InY3O6 [Ia-3] by HSEsol => net magnetic moment 0.00 μB per formula unit
AlYCaO4 [Cmc2_1] by r²SCAN => magnetic moment 0.00 μB per formula unit
cubic ZrMgF6 by r²SCAN0 => net moment per formula unit 0.00 μB
RhYbLiSb [F-43m] by HSE06 (remark: 4f moments left out) => net moment 0.00 μB/formula unit
MnFeO3(OH) [Pmn21] by r²SCAN+U => magnetic moment per formula unit 0.00 μB
Ga2Cr [P6/mmm] by LDA (VWN) (remark: other calculations of this phase find no net moment) => total spin moment 2.61 μB/formula unit
TiSc2Se4 [Cmmm] by PBEsol (remark: another spin order may be lower) => magnetic moment per formula unit 0.76 μB
beta-Al2TiO5 [Cmcm] by r²SCAN => net magnetic moment 0.00 μB per formula unit